Q: What does r2SCAN+rVV10 give for amorphous Hf82Ta18 oxide (remark: a learned potential made the glass)?
A: The density is 9.225 g cm⁻³, the Young modulus is 136.854 GPa, the mean cation coordination number is 6.343, the bond length (mean) is 2.087 angstrom and the energy of formation is -3.579 eV atom⁻¹.

Task: estimate the r2SCAN+U+rVV10 result for Br8 Co2 Li1 Rb1 (P1̄).
Answer: formation energy -0.8 eV atom⁻¹